DFT results

UY3Cs4Te8 [R-3m, no. 166] by r2SCAN+rVV10 => cohesive energy 4.20 eV/atom, density 5.40 g/cm³, formation energy with spin-orbit coupling -1.552 eV/atom
CePaSe3 [Pnma] by r2SCAN+rVV10 => cohesive energy 5.76 eV/atom, density 7.72 g/cm³
Na3Np2TcN6 [C2/m] by r2SCAN => cohesive energy 4.74 eV/atom, density 7.52 g/cm³, formation energy with spin-orbit coupling -0.866 eV/atom
K<sub>3</sub>Ce<sub>2</sub>VS<sub>6</sub> [C2/m] by r2SCAN+rVV10 => cohesive energy 4.73 eV/atom, density 3.53 g/cm³
K<sub>4</sub>GdNp<sub>3</sub>O<sub>12</sub> [Im-3m] by r2SCAN => cohesive energy 5.71 eV/atom, density 6.43 g/cm³, formation energy with spin-orbit coupling -3.005 eV/atom
CsHg(CO<sub>3</sub>)<sub>2</sub> [C2/c] by r2SCAN => cohesive energy 4.58 eV/atom, density 4.38 g/cm³, formation energy with spin-orbit coupling -1.241 eV/atom
SeO<sub>2</sub> [C2/c] by AFQMC => cohesive energy 3.275 eV/atom